First-principles data

We ran DFT-r2SCAN on lanthanum niobate [I41/a, no. 88] and found that its average on-site force constant of La is 187 N/m, its average on-site force constant of Nb is 649 N/m and its average on-site force constant of O is 202 N/m. When BaGaF5 [P212121] is calculated with DFT-r2SCAN, the average on-site force constant of Ba is 92 N/m, the average on-site force constant of Ga is 383 N/m and the average on-site force constant of F is 121 N/m. We ran r2SCAN+U on barium manganese tantalate [P-3m1, no. 164] and found that its average on-site force constant of Ba is 103 N/m, its average on-site force constant of Mn is 133 N/m, its average on-site force constant of Ta is 498 N/m and its average on-site force constant of O is 180 N/m. We ran r2SCAN+rVV10 on thorium triselenide [P21/m, no. 11] and found that its average on-site force constant of Th is 189 N/m and its average on-site force constant of Se is 109 N/m. We ran r2SCAN+rVV10 on GaAl4Sb5 [Imm2] and found that its average on-site force constant of Ga is 126 N/m, its average on-site force constant of Al is 134 N/m and its average on-site force constant of Sb is 149 N/m. We ran DFT-r2SCAN on holmium orthovanadate [I41/amd, no. 141] and found that its average on-site force constant of Ho is 216 N/m, its average on-site force constant of V is 824 N/m and its average on-site force constant of O is 251 N/m. When CsAgTeS3 [P21/c, no. 14] is calculated with r2SCAN+rVV10, the average on-site force constant of Cs is 29 N/m, the average on-site force constant of Ag is 42 N/m, the average on-site force constant of Te is 208 N/m and the average on-site force constant of S is 100 N/m. We ran r2SCAN+rVV10 on Mg2Ga2Se4S [P-3m1, no. 164] and found that its average on-site force constant of Mg is 81 N/m, its average on-site force constant of Ga is 160 N/m, its average on-site force constant of Se is 130 N/m and its average on-site force constant of S is 82 N/m.